Simulation summary

r2SCAN run on BaSrBeP2 in C2/m finished: density = 3.92 g/cm³, cohesive energy = 3.95 eV/atom
r²SCAN+rVV10 run on Cu2Mn3Te4 in I-42m finished: density = 5.80 g/cm³, energy above competing phases = 48 meV/atom, cohesive energy = 3.54 eV/atom
r2SCAN run on SrNi12B6 in R-3m finished: density = 7.39 g/cm³, energy above competing phases = -55 meV/atom, cohesive energy = 5.34 eV/atom, states at Fermi level = 0.47 per eV per atom
r2SCAN run on TaRe in Pm-3m, #221 finished: density = 18.84 g/cm³, energy above competing phases = -107 meV/atom, cohesive energy = 8.26 eV/atom, states at Fermi level = 0.21 per eV per atom